DFT results

[r2SCAN meta-GGA] monoclinic PtPd6Mn2 in C2/m, no. 12: number of 3d electrons per manganese atom in filled states = 5.4, centre of gravity of the occupied Mn 3d states with respect to the Fermi energy = -2.99 eV, number of 4d electrons per palladium atom in filled states = 9.3, centre of gravity of the occupied Pd 4d states with respect to the Fermi energy = -2.65 eV, number of 5d electrons per platinum atom in filled states = 9.1, centre of gravity of the occupied Pt 5d states with respect to the Fermi energy = -3.07 eV
[r2SCAN meta-GGA] NiAs-type TiS: phonon contribution to the c-axis resistivity at 300 K = 46.84 uOhm cm, λ_ep = 0.576, conduction-electron mean free path at 300 K = 3.411 nm
[r2SCAN+rVV10] cubic CoSi (100)/tetragonal WSi2 (001) stack: separation work = 3.94 J/m^2, smallest cross-interface atomic separation = 2.17 Å, contact potential difference Φ(CoSi) − Φ(WSi2) = 0.00 eV
[HSE06 hybrid DFT] orthorhombic V4Y3TbO16 in C222, no. 21 (remark: 4f levels left out): calculated band gap = 4.49 eV
[r2SCAN+rVV10] monoclinic MgCe2Rb3Se6 in C2/m, no. 12: mean atoms-in-molecules (AIM) basin volume for Rb = 28.4 Å^3, mean atoms-in-molecules (AIM) basin volume for Ce = 20.3 Å^3, mean atoms-in-molecules (AIM) basin volume for Mg = 6.8 Å^3, mean atoms-in-molecules (AIM) basin volume for Se = 39.1 Å^3
[r2SCAN meta-GGA] cubic GaPd2Mg in Fm-3m, no. 225: V/N = 14.9 Å3/atom
[r2SCAN meta-GGA] spinel MnCr2S4 in Fd-3m, (100) surface, ending in half a plane of Mn over 2 S, from the bulk band edges: E_vac − E_VBM = 6.39 eV
[r2SCAN meta-GGA] cubic ZnFe4V in F-43m, no. 216: average Bader charge of V = 0.95 e, average Bader charge of Fe = -0.25 e, average Bader charge of Zn = 0.03 e
[r2SCAN+U+rVV10] monoclinic V(C4O4)F·2H2O in P2_1/c, no. 14: elastic shear modulus = 21.8 GPa, modulus of elasticity in tension = 54.4 GPa, Poisson's ratio ν = 0.25, density = 2.28 g/cc, B = 22.9 GPa, universal anisotropic index = 7.6
[HSE06 hybrid DFT] monoclinic PtZn2K3O6 in C2/m, no. 12: calculated energy gap for one spin direction = 4.34 eV
[r2SCAN meta-GGA] rhombohedral Ag7Mg2Sr3 in R-3m, no. 166: V/N = 23.4 Å3/atom
[r2SCAN meta-GGA] triclinic Nb2Li6O7(001) surface in P-1, no. 2, Li-terminated, with O beneath, from the bulk band edges (remark: The ionisation energy lies outside the usual range, so it may be wrong): surface electron affinity χ = 1.26 eV